{"formula": "triclinic cesium niobate(100)", "sg": "No. 2", "xc": "r²SCAN+rVV10", "surface energy [J/m^2]": 0.28}
{"formula": "cubic YThRu₂(100)", "sg": "No. 221", "xc": "r²SCAN+rVV10", "surface energy [J/m^2]": 1.65}
{"formula": "trigonal Ca₂Zn₂S₃Se(112̄0)", "sg": "No. 156", "case": "6.3 Å slab", "xc": "LDA", "remark": "doubtful: it includes the strain energy of another functional's geometry", "surface energy [J/m^2]": 0.52}
{"formula": "rhombohedral RuRh(112̄0)", "sg": "No. 166", "case": "8.1 Å slab", "xc": "PW91", "remark": "doubtful: it includes the strain energy of another functional's geometry", "surface energy [J/m^2]": 2.60}
{"formula": "α-hafnium(112̄0)", "xc": "PBE", "surface energy [J/m^2]": 1.84}
{"formula": "orthorhombic Ba₂Pd₂As(100)", "sg": "No. 71", "xc": "r2SCAN", "surface energy [J/m^2]": 0.52}
{"formula": "cubic AgCd₃Te₄(110)", "sg": "No. 215", "xc": "PBE", "surface energy [J/m^2]": 0.22}
{"formula": "monoclinic Pt₂GeSi(010)", "sg": "No. 11", "case": "3.6 Å slab", "xc": "PBEsol", "surface energy [J/m^2]": 1.15}